DFT results

DFT (PBEsol) run on Mn3Co3Ni2 (Immm), +3% biaxial strain in the (100) plane finished: net magnetic moment = 1.64 μB per atom
r²SCAN+SOC run on Sc2Zr8O19 (P-4m2), holes (remark: The holes are so heavy that they may hop rather than move in bands, which the calculation assumes) finished: Seebeck coefficient at 600 K (doping 1e+18 per cm³) = 756 μV/K, Seebeck coefficient at 600 K (doping 1e+19 per cm³) = 558 μV/K, Seebeck coefficient at 600 K (doping 1e+20 per cm³) = 360 μV/K, Seebeck coefficient at 600 K (doping 1e+21 per cm³) = 164 μV/K
r²SCAN+rVV10 run on CuPt2F12(001) surface (P-1), top layer F, then F, F and Pt (remark: The work function lies outside the usual range, so it may be wrong) finished: work function = 9.46 eV
r2SCAN meta-GGA run on Hf6PdSn2 (P-62m) finished: states at Fermi level with spin-orbit coupling = 0.63 per eV per atom
r²SCAN+rVV10 run on Pb3Pa2Se8 (C2/m) finished: electron mass (at 23° from [101]) = 2.5 m_e, electron mass (along b) = 4.7 m_e, electron mass (at 19° from [10−1]) = 47 m_e
r2SCAN meta-GGA run on Hf3FeC (Cmcm) finished: field gradient Vzz (Fe) = -3.69 ×10²¹ V/m², field gradient's asymmetry (Fe) = 0.64, field gradient Vzz (C) = -0.07 ×10²¹ V/m², field gradient's asymmetry (C) = 0.58
HSE06 hybrid DFT run on GdMoO4Cl(100) surface (C2/m), top layer O, then Cl and Mo, from the bulk band edges finished: surface electron affinity = 5.73 eV
r²SCAN shifted to the HSE06 gap run on YGaTeO6 (P-31c) finished: refractive index at 589 nm (across c) = 1.89, refractive index at 589 nm (along c) = 1.86
rigid-ion Morse (force field) run on Ca3Sn2O7 (Cmmm) (remark: without LO-TO splitting) finished: highest zone-center phonon frequency = 891 cm⁻¹
LAK run on CaWO4 (P2/c) (remark: doubtful: it includes the strain energy of another functional's geometry) finished: formation energy = -2.92 eV per atom [expt.: CaWO4 (I41/a): formation enthalpy -392.5 kcal/mol (298 K)]
r2SCAN meta-GGA run on ScCoRh2Ga4 (R-3m) finished: elastic constant (C11) = 247 GPa, elastic constant (C12) = 116 GPa, elastic constant (C13) = 86.4 GPa, elastic constant (C33) = 128 GPa, elastic constant (C44) = 58.5 GPa, elastic constant (C14) = -37.4 GPa
r2SCAN meta-GGA run on SrPdAgAs2 (P4/nmm) finished: states at the Fermi level per eV per atom of its element (Sr 4d) = 0.14, states at the Fermi level per eV per atom of its element (Pd 4d) = 0.26, states at the Fermi level per eV per atom of its element (Ag 4d) = 0.081, states at the Fermi level per eV per atom of its element (As 4s) = 0.021, states at the Fermi level per eV per atom of its element (As 4p) = 0.40
r2SCAN meta-GGA run on α-Al2O3, zirconium-titanium pair (Zr(Al)–Ti(Al)) finished: binding energy (positive if they attract) (Ti_Al(+1) + Zr_Al(+1) → Ti_Al–Zr_Al(+2)) = -0.33 eV, binding energy (positive if they attract) (Ti_Al(0) + Zr_Al(+1) → Ti_Al–Zr_Al(+1)) = 0.23 eV, binding energy (positive if they attract) (Ti_Al(0) + Zr_Al(0) → Ti_Al–Zr_Al(0)) = 1.45 eV, binding energy (positive if they attract) (Ti_Al(-1) + Zr_Al(0) → Ti_Al–Zr_Al(-1)) = 1.45 eV, binding energy (positive if they attract) (Ti_Al(-1) + Zr_Al(-1) → Ti_Al–Zr_Al(-2)) = 1.11 eV
r²SCAN+rVV10 run on ZnGa2Te4 (I-42m) finished: formation energy = -0.44 eV per atom
r²SCAN+rVV10 run on non-crystalline Ge0.81W0.14Ga0.05O2.12 (remark: a learned potential made the glass) finished: density = 4.156 g/cm³, Young's modulus = 44.211 GPa, mean coordination of the cations = 4.269, mean bond length = 1.779 Å, formation energy = -1.796 eV/atom
r2SCAN meta-GGA run on Mg2Pd5SnSi2 (P4/mbm) finished: formation energy = -0.59 eV per atom
r2SCAN meta-GGA run on Rb3IO4 (Imm2) finished: electrons per atom (filled shells, Rb 4p) = 6.0, band centre from the valence band top (filled shells, Rb 4p) = -10.22 eV, electrons per atom (filled shells, I 5p) = 2.3, band centre from the valence band top (filled shells, I 5p) = -5.38 eV, electrons per atom (filled shells, O 2p) = 5.1, band centre from the valence band top (filled shells, O 2p) = -2.14 eV
r2SCAN meta-GGA run on Sr3Ga2N4 (Pnna) finished: rms displacement along one axis at 0 K (Sr) = 0.042 Å, rms displacement along one axis at 0 K (Ga) = 0.038 Å, rms displacement along one axis at 0 K (N) = 0.060 Å
r2SCAN meta-GGA run on Ca2FeAlO5 (Ima2) finished: formation energy = -2.86 eV per atom [expt.: formation enthalpy -5080 kJ/mol for Ca4Al2Fe2O10, or -2.925 eV/atom (298 K)]
r2SCAN meta-GGA run on Ca5As3H (P63/mcm) finished: volume = 22.8 Å³ per atom
r2SCAN meta-GGA run on RaP2O6 (P-31m) finished: density = 5.807 g/cm³, mean distance to the nearest neighbour = 1.825 Å, lattice constant a = 4.576 Å, lattice constant c = 6.055 Å, mean distance from the P site to its 6 nearest neighbours = 1.713 Å
EAM (force field) run on Mg2NiAg (Fm-3m) finished: elastic constant C11 = 68.89 GPa, elastic constant C12 = 80.09 GPa, elastic constant C44 = 48.56 GPa
r2SCAN meta-GGA run on Na4WSe4S (Pna21) finished: computed band gap = 1.31 eV
r2SCAN meta-GGA run on La2Zr3Zn2(11-20) surface (R3m), 7.6 Å film finished: mean distance to the nearest neighbour = 2.917 Å, distance between the film's outermost nuclei = 5.738 Å, shortest distance between two atoms = 2.776 Å